First-principles data

crystal	symmetry	method	result
Zr-Pt-Cu compound ZrPt$_2$Cu	P4/mmm, No. 123	r2SCAN	conventional cell volume (Z = 1) 62.96 Å³
lithium manganese oxide (Li$_2$Mn$_5$O$_{11}$)	C2/m, No. 12	r²SCAN+U	unit-cell volume (Z = 2) 372.2 Å³
Zr-Rh-Pd-Zn compound Zr$_3$Rh$_2$PdZn$_3$	P-62m, No. 189	r2SCAN	unit-cell volume 152.1 Å³; number of formula units Z 1; volume per atom 16.90 Å³
W-Mo-Ir-Pt compound WMoIrPt	Pmm2, No. 25	r2SCAN	cell volume (4 atoms) 59.87 Å³
ordered Sb$_2$Se$_{1.5}$TeS$_{0.5}$	Pm, No. 6	LDA	cell volume (10 atoms) 270.4 Å³
rhodium tin germanide (Rh$_3$Sn$_2$Ge)	Cmcm, No. 63	r2SCAN	volume of the conventional unit cell (Z = 4) 425.0 Å³
zirconium platinum antimonide (Zr$_6$PtSb$_2$)	P-62m, No. 189	r2SCAN	unit cell volume (Z = 1) 198.2 Å³
elemental rubidium	I4/mmm, No. 139	vdW-DF	volume of the unit cell (2 atoms) 151.0 Å³
ClHfK$_2$Te$_2$	P6$_3$/mmc, No. 194	r²SCAN+rVV10	cell volume V (12 atoms) 357.1 Å³
VNb2W3	P4/mmm	vdW-DF3-opt2	volume of the unit cell (Z = 1) 95.73 Å³
β-ruthenium tetraphosphide	-	HSE06+D3	cell volume V 222.9 Å³; number of formula units Z 3
carbon	R-3m, No. 166	LDA	volume of the conventional unit cell (hexagonal axes) 106.9 Å³; number of atoms in the cell 12
indium mononitride	F-43m, No. 216	r²SCAN50	conventional cell volume 119.9 Å³; number of atoms in the cell 8
GeIrSi$_3$V$_3$	R3, No. 146	HSE06	conventional cell volume (hexagonal axes, 24 atoms) 317.9 Å³; volume per atom 13.25 Å³
Mg2Pt2Si3	C2/m	PBEsol	conventional cell volume (14 atoms) 221.5 Å³
Hf-Al compound Hf$_6$Al$_7$	R-3m, No. 166	r2SCAN	unit-cell volume (hexagonal axes) 708.2 Å³; number of atoms in the cell 39
RuPtCoAl3	P4mm	PET-OMat-S (machine-learned potential)	cell volume 79.76 Å³; number of formula units Z 1; volume per atom 13.29 Å³
Ir-Zn compound Ir$_3$Zn	P4/mmm, No. 123	rev-vdW-DF2	volume of the conventional unit cell 56.93 Å³; number of formula units Z 1
Ni-Pd-Au compound NiPd$_5$Au$_4$	P4/mmm, No. 123	r2SCAN	volume of the unit cell (Z = 1) 155.2 Å³
Sr-Mg-In-Ga compound SrMg$_6$InGa	P4mm, No. 99	SCAN	unit cell volume 219.3 Å³; number of formula units Z 1
alpha-zinc pyrovanadate	-	r2SCAN	unit cell volume (Z = 4) 581.2 Å³; volume per atom 13.21 Å³
HfGeO4	I41/a	PET-MAD-S 1.6 (machine-learned potential)	volume of the unit cell 247.4 Å³; number of formula units Z 4
Y-Ni-Pt compound Y$_2$NiPt	Amm2, No. 38	r2SCAN	unit-cell volume 169.8 Å³; number of formula units Z 2
Ba-Sr-Ca-Bi compound Ba$_2$SrCaBi$_2$	P-4m2, No. 115	PET-OMat-S (machine-learned potential)	unit-cell volume 251.7 Å³; number of formula units Z 1
CuHfLiSSe$_2$	Cmcm, No. 63	r2SCAN	unit-cell volume (Z = 4) 475.2 Å³; volume per atom 19.80 Å³
SnPbGe4	Cm	LDA	volume of the conventional unit cell 310.6 Å³; number of atoms in the cell 12; volume per atom 25.88 Å³
Sr-Co-Al compound Sr$_2$CoAl$_8$	P4/mmm, No. 123	r2SCAN	unit-cell volume 216.6 Å³; number of formula units Z 1; volume per atom 19.69 Å³
Ge$_3$SSe$_2$	C2/c, No. 15	PBEsol	volume of the unit cell (Z = 4) 496.3 Å³
Al$_3$AsP$_2$	Cc, No. 9	GFN1-xTB (tight binding)	volume of the unit cell (24 atoms) 514.1 Å³
Mg-Zr-Ni compound MgZrNi$_4$	F-43m, No. 216	vdW-DF-C09	unit cell volume 309.6 Å³; number of atoms in the cell 24
211 MAX phase vanadium aluminium carbide	-	r²SCAN+D3(BJ)-ATM	unit cell volume (8 atoms) 93.62 Å³; volume per atom 11.70 Å³
niobium chromium carbide (Nb$_3$CrC$_3$)	R3m, No. 160	PBEsol	unit cell volume (hexagonal axes, Z = 3) 237.4 Å³